monoclinic NiInTiS$_{3}$ in No. 11
functional: r2SCAN
mean atoms-in-molecules (AIM) charge on Ni: 0.39 e
mean atoms-in-molecules (AIM) charge on In: 0.81 e
mean atoms-in-molecules (AIM) charge on Ti: 1.77 e
mean atoms-in-molecules (AIM) charge on S: -0.99 e